First-principles data

Crystal; Space group; Functional; Conventional cell volume (Z = 1) [Å³]
Sn4Si3C; P3m1, No. 156; PBEsol; 192.6